Formula  Space group  Method  Result
cubic barium metastannate  Pm3̄m, no. 221  PET-OMat-S (machine-learned potential)  conventional cell volume 73.51 Å³; number of formula units Z 1
delta-tantalum(III) nitride  -  DFT-r2SCAN  volume of the conventional unit cell (Z = 4) 84.96 Å³
monoclinic F₁₅Fe₄Pd  C2, no. 5  r²SCAN+U  cell volume V (Z = 4) 1011 Å³
cubic CoPt₃  Pm3̄m, no. 221  r²SCAN+rVV10  volume of the conventional unit cell 57.30 Å³; number of formula units Z 1
orthorhombic BO₄ScSr  Pnma, no. 62  DFT-r2SCAN  unit cell volume 350.6 Å³; number of atoms in the cell 28
CGaTa₂ MAX phase  P6₃/mmc, no. 194  rVV10  volume of the conventional unit cell 116.6 Å³; number of formula units Z 2
monoclinic Co₃Mo₂Pt₄  C2/m, no. 12  EAM (force field)  unit cell volume (18 atoms) 247.9 Å³
tetragonal Bi₃Cd₄Rb  P4/mmm, no. 123  DFT-PBEsol  unit cell volume 253.9 Å³; number of atoms in the cell 8
NiAs-type beryllium telluride  -  PET-MAD-S 1.6 (machine-learned potential)  cell volume V (Z = 2) 78.16 Å³
tetragonal AsGeLaNi₂  I4mm, no. 107  DFT-r2SCAN  unit cell volume 172.2 Å³; number of formula units Z 2
tetragonal Ag₂CuIn  I4̄m2, no. 119  PET-OMAD-S (machine-learned potential)  unit cell volume 131.2 Å³; number of atoms in the cell 8
K4InI4Br  Cm  DFT-r2SCAN  unit-cell volume 852.8 Å³; number of formula units Z 2
AlB2-type magnesium diboride  -  SevenNet-0 (machine-learned potential)  unit cell volume 28.82 Å³; number of atoms in the cell 3; volume per atom 9.607 Å³
SnGe2  P3m1  DFT-PBE  volume of the conventional unit cell (6 atoms) 168.0 Å³; volume per atom 28.00 Å³
rhombohedral Br₆Na₂PbSr  R3, no. 146  DFT (LDA)  volume of the conventional unit cell (hexagonal axes, Z = 3) 926.0 Å³
orthorhombic Ir₃RuSi₂  Pmc2₁, no. 26  DFT-r2SCAN  cell volume 159.8 Å³; number of formula units Z 2
monoclinic Hf₂Se₈TaZr  P2/m, no. 10  PBE+D3(BJ)  volume of the unit cell 279.1 Å³; number of atoms in the cell 12
Cs2SrSn2Se4  C2/m  SG4  unit cell volume (Z = 2) 611.9 Å³
Sr4AgPtPd6Al8  I-42m  PET-OMat-S (machine-learned potential)  unit cell volume (40 atoms) 827.2 Å³
rhombohedral GdNi₃  R3̄m, no. 166  DFT-r2SCAN  cell volume V (hexagonal axes, 36 atoms) 513.7 Å³; volume per atom 14.27 Å³
tetragonal BGe₂Sc₂  I4/mmm, no. 139  DFT-PBE  unit cell volume 190.8 Å³; number of atoms in the cell 10
LaYSc2O6  P-3m1  DFT-r2SCAN  unit-cell volume 143.3 Å³; number of formula units Z 1; volume per atom 14.33 Å³
tetragonal Al₂CoCu  P4/mmm, no. 123  DFT-PBEsol  volume of the unit cell 48.23 Å³; number of formula units Z 1
NiNa2Mn2O6  R3  PET-OMat-S+D3(BJ) (machine-learned potential)  conventional cell volume (hexagonal axes) 363.6 Å³; number of atoms in the cell 33; volume per atom 11.02 Å³